First-principles data

orthorhombic BeB2C2 [Pmmn], at 300 kelvin
functional: r2SCAN
median velocity of phonons carrying heat along the best-conducting direction: 8.8 km s⁻¹
κ-weighted median phonon lifetime for transport along the most conductive direction: 17 ps

tetragonal Sr2Au3InGe4 [P-4m2], (001) slab, terminated by a half layer of Ge, with AuIn beneath
functional: r2SCAN
E_vac − E_F: 4.43 eV